[r2SCAN+rVV10] F-43m ZnS(100) on F-43m AlP(100), fit 2 (remark: this method missed its lab check): CBO (ZnS relative to AlP) = 0.76 eV
[PBE0-1/3] Ag2GaAsSe4 [I-4]: photon energy at which the absorption coefficient reaches 10 μm⁻¹ = 2.878 eV, R(589 nm) = 25.86 %, 589 nm refractive index = 3.069, absorption index k at 589 nm = 0.000, 193 nm refractive index = 2.248, absorption index k at 193 nm = 1.557